Simulation summary

CoTeO2F2 in C2/c; PBE+U; net magnetic moment: 0.00 μB per formula unit
In2AlP3 in Imm2; r2SCAN; net magnetic moment: 0.00 μB per formula unit
Th3Sb4 in I-43d; r2SCAN; net magnetic moment: 0.00 μB per formula unit
Hf2FePd9 in No. 164; r2SCAN (remark: not the ground state); net magnetic moment: 4.53 μB per formula unit
WNi5Cu3 in No. 38; r2SCAN (remark: the magnetic order is undecided); net magnetic moment: 0.55 μB per formula unit
Sr2MnIF5 in No. 12; r2SCAN; net magnetic moment: 0.00 μB per formula unit
PdHfO4 in P2/c; r2SCAN; net magnetic moment: 0.00 μB per formula unit
MnZn3Te2Se2 in No. 35; LDA (remark: not the ground state); net magnetic moment: 5.00 μB per formula unit
Cs5CoSeO2 in No. 123; PBEsol (remark: another spin order may be lower); net magnetic moment: 2.00 μB per formula unit
Dy5Zr3Ir2Al2 in No. 216; r2SCAN (remark: 4f moments left out); net magnetic moment: 2.95 μB per formula unit
Sr3Ti3O8 in Pmma; r2SCAN (remark: the magnetic order is undecided); net magnetic moment: 0.39 μB per formula unit
CsCuAlF6 in No. 5; r2SCAN+rVV10 (remark: another spin order may be lower); net magnetic moment: 1.00 μB per formula unit
MnIr in No. 123; PBEsol; net magnetic moment: 0.00 μB per formula unit
BaCu6As2 in No. 123; PBEsol; net magnetic moment: 0.00 μB per formula unit
Hg4SiSe6 in Cc; r2SCAN+rVV10; net magnetic moment: 0.00 μB per formula unit
GeSi2O6 in No. 136; r2SCAN+rVV10; net magnetic moment: 0.00 μB per formula unit
PbMg3Zn20O24 in No. 146; HSE06; net magnetic moment: 0.00 μB per formula unit
ScRuZn2 in Fm-3m; r2SCAN; net magnetic moment: 0.00 μB per formula unit
cesium neptunyl(VI) tetrachloride in No. 139; r2SCAN+rVV10; net magnetic moment: 1.00 μB per formula unit
MnTaO4 in No. 2; HSE06; net magnetic moment: 0.00 μB per formula unit
MnNiSeS3 in No. 8; TASK (remark: another spin order may be lower); net magnetic moment: 2.97 μB per formula unit
CsK4Br5 in No. 59; r2SCAN+rVV10; net magnetic moment: 0.00 μB per formula unit
Fe3Co2Ni7 in No. 5; r2SCAN (remark: another spin order may be lower); net magnetic moment: 17.40 μB per formula unit
Li3MnCr2O6 in No. 2; r2SCAN+U; net magnetic moment: 0.00 μB per formula unit